Formula	Symmetry	Method	Result
Ta4Nb5Ru	No. 123	r2SCAN	elastic tensor component C11 282 GPa; elastic tensor component C12 175 GPa; elastic tensor component C13 153 GPa; elastic tensor component C33 281 GPa; elastic tensor component C44 52.1 GPa; elastic tensor component C66 55.3 GPa
Mg4ZnGa2	R-3m	r2SCAN	elastic tensor component C11 82.1 GPa; elastic tensor component C12 43.8 GPa; elastic tensor component C13 25.9 GPa; elastic tensor component C33 90.9 GPa; elastic tensor component C44 19.2 GPa; elastic tensor component C14 -14.6 GPa